DFT results

Zn<sub>2</sub>Ir<sub>3</sub> in R-3m, #166 by DFT-r2SCAN => Re(ε) at 633 nm -8.4, imaginary part of the dielectric constant at a wavelength of 633 nm 28
PtSrGeSi in Cmcm, #63 by DFT-r2SCAN => Re(ε) at 633 nm -1.2, imaginary part of the dielectric constant at a wavelength of 633 nm 10
NbVMo in I4mm by DFT-r2SCAN => Re(ε) at 633 nm -3.6, imaginary part of the dielectric constant at a wavelength of 633 nm 31
Ni2PdSn in Fm-3m by DFT-r2SCAN => Re(ε) at 633 nm -6.6, imaginary part of the dielectric constant at a wavelength of 633 nm 14